Q: What does r2SCAN give for SrPd2ZnAl (space group I-4m2)?
A: The width of hyperbolic range is 0.00 eV and the mean interband ε2 from 800 to 2500 nm is 34.

Q: What does r2SCAN give for Sr2Au3Zn6 (space group P-62m)?
A: The width of hyperbolic range is 0.00 eV and the mean interband ε2 from 800 to 2500 nm is 47.

Task: estimate the r2SCAN result for YMg5Rh6 (space group Cmmm).
Answer: width of hyperbolic range 0.00 eV and mean interband ε2 from 800 to 2500 nm 29

Q: What does r2SCAN+rVV10 give for Bi2Te (space group I41/amd)?
A: The width of hyperbolic range is 0.00 eV and the mean interband ε2 from 800 to 2500 nm is 38.

Q: What does r2SCAN give for La2Pt3AgZn4 (space group P-4m2)?
A: The width of hyperbolic range is 0.00 eV and the mean interband ε2 from 800 to 2500 nm is 43.

Task: estimate the r2SCAN result for Y3Ag2Al4 (space group C2/m).
Answer: width of hyperbolic range 0.00 eV and mean interband ε2 from 800 to 2500 nm 34

Task: estimate the r2SCAN result for Ca4ScSn3 (space group I4/mcm).
Answer: width of hyperbolic range 0.42 eV and mean interband ε2 from 800 to 2500 nm 8.2

Q: What does r2SCAN give for NiPt3Zn4 (space group I4/mmm)?
A: The width of hyperbolic range is 0.00 eV and the mean interband ε2 from 800 to 2500 nm is 17.

Q: What does r2SCAN give for Hf3GeN2 (space group P63/mmc)?
A: The width of hyperbolic range is 0.00 eV and the mean interband ε2 from 800 to 2500 nm is 43.

Task: estimate the r2SCAN result for RhPdSn (space group P63/mmc).
Answer: width of hyperbolic range 0.00 eV and mean interband ε2 from 800 to 2500 nm 33

Q: What does r2SCAN give for Sr2Au3Zn4Sn (space group P-4m2)?
A: The width of hyperbolic range is 0.00 eV and the mean interband ε2 from 800 to 2500 nm is 33.

Q: What does r2SCAN give for ScAu (space group Pnma)?
A: The width of hyperbolic range is 0.00 eV and the mean interband ε2 from 800 to 2500 nm is 36.

Task: estimate the r2SCAN result for Ca2CuZn3Ga4 (space group P-4m2).
Answer: width of hyperbolic range 0.00 eV and mean interband ε2 from 800 to 2500 nm 23

Task: estimate the r2SCAN result for LaRhPdAl2 (space group P4/nmm).
Answer: width of hyperbolic range 0.00 eV and mean interband ε2 from 800 to 2500 nm 43

Task: estimate the r2SCAN result for Mg2RhPt (space group P4/mmm).
Answer: width of hyperbolic range 0.00 eV and mean interband ε2 from 800 to 2500 nm 31

Task: estimate the r2SCAN result for Sr2Pd4Bi3As (space group P-4m2).
Answer: width of hyperbolic range 0.00 eV and mean interband ε2 from 800 to 2500 nm 38

Q: What does r2SCAN give for Sc5PdZn4 (space group P4/mmm)?
A: The width of hyperbolic range is 0.00 eV and the mean interband ε2 from 800 to 2500 nm is 16.

Task: estimate the r2SCAN result for LuOs3B2 (space group P6/mmm).
Answer: width of hyperbolic range 0.00 eV and mean interband ε2 from 800 to 2500 nm 43

Q: What does r2SCAN give for AgAuGa4 (space group P4/mmm)?
A: The width of hyperbolic range is 0.00 eV and the mean interband ε2 from 800 to 2500 nm is 27.

Task: estimate the r2SCAN result for V3W4Mo4 (space group C2/m).
Answer: width of hyperbolic range 0.00 eV and mean interband ε2 from 800 to 2500 nm 46

Q: What does r2SCAN give for Ag3Ga2Al (space group Pmmn)?
A: The width of hyperbolic range is 0.00 eV and the mean interband ε2 from 800 to 2500 nm is 58.

Q: What does r2SCAN give for MgPdCu (space group Cm)?
A: The width of hyperbolic range is 0.00 eV and the mean interband ε2 from 800 to 2500 nm is 30.

Q: What does r2SCAN+rVV10 give for CH5S (space group Cc)?
A: The width of hyperbolic range is 2.71 eV and the mean interband ε2 from 800 to 2500 nm is 0.01.

Q: What does r2SCAN give for MgAg4Ga4 (space group C2/m)?
A: The width of hyperbolic range is 0.00 eV and the mean interband ε2 from 800 to 2500 nm is 58.